Calculated properties

Q: What does MACE-MPA-0 (machine-learned potential) give for CaCuOS (space group #47)?
A: The volume of the conventional unit cell (4 atoms) is 66.87 Å³ and the volume per atom is 16.72 Å³.

Task: estimate the r2SCAN meta-GGA result for ZrSe2 (space group #62).
Answer: unit cell volume (Z = 4) 253.9 Å³

Task: estimate the EAM (force field) result for CoCuAl (space group #156) (remark: doubtful: it relaxed to a cell whose proportions differ from the given one's by over 8%).
Answer: cell volume V (Z = 1) 39.31 Å³

Q: What does SCAN give for cubic GeTe?
A: The unit cell volume is 207.5 Å³, the number of atoms in the cell is 8 and the volume per atom is 25.94 Å³.

Q: What does r2SCAN meta-GGA give for V6NiP (space group #200)?
A: The unit cell volume (Z = 1) is 99.35 Å³ and the volume per atom is 12.42 Å³.

Q: What does DFT (PBEsol) give for Nb2BC (space group Amm2)?
A: The volume of the conventional unit cell is 85.90 Å³, the number of formula units Z is 2 and the volume per atom is 10.74 Å³.

Task: estimate the r2SCAN meta-GGA result for Ta4Nb4Ru (space group #139).
Answer: volume of the unit cell (Z = 2) 312.8 Å³ and volume per atom 17.38 Å³

Task: estimate the DFT (PBEsol) result for K3BaMgSi (space group #129).
Answer: unit cell volume 586.1 Å³ and number of formula units Z 2

Q: What does PET-OMat-S (machine-learned potential) give for TiCoNi2Ge2 (space group P4mm)?
A: The volume of the conventional unit cell (Z = 1) is 80.34 Å³ and the volume per atom is 13.39 Å³.

Q: What does r2SCANh give for Ge2Sb2Se5 (space group #164)?
A: The volume of the unit cell is 229.2 Å³, the number of atoms in the cell is 9 and the volume per atom is 25.47 Å³.

Task: estimate the r2SCAN+rVV10 result for RbLi3TiSe4 (space group #215).
Answer: cell volume 266.7 Å³ and number of atoms in the cell 9

Task: estimate the r2SCAN meta-GGA result for Sr2NbMoO6 (space group P4/mbm).
Answer: conventional cell volume (20 atoms) 258.2 Å³